NiIrSi2 (Pmm2, orthorhombic) / DFT (PBEsol) / conventional cell volume 49.63 Å³ / number of atoms in the cell 4
AlYN2 (P3m1, trigonal) / PET-OMAD-S (machine-learned potential) / conventional cell volume 56.39 Å³ / number of formula units Z 1
NiBa2H5 (I4mm, tetragonal) / r2SCAN meta-GGA / conventional cell volume (16 atoms) 244.8 Å³ / volume per atom 15.30 Å³
ScBiTe3 (R3m, rhombohedral) / optB88-vdW / conventional cell volume (hexagonal axes) 490.9 Å³ / number of atoms in the cell 15 / volume per atom 32.73 Å³
Sc4C2SbHF (R3m, rhombohedral) / r2SCAN meta-GGA / conventional cell volume (hexagonal axes) 388.3 Å³ / number of atoms in the cell 27
HfZrN2 (C2/m) / DFT (PBEsol) / conventional cell volume 185.3 Å³ / number of formula units Z 4 / volume per atom 11.58 Å³
BSb (R-3m) / OFR2 / conventional cell volume (hexagonal axes) 221.4 Å³ / number of atoms in the cell 12 / volume per atom 18.45 Å³
NbSn2S3Se3 (P3m1) / PBE+D3(BJ) / conventional cell volume 200.5 Å³ / number of formula units Z 1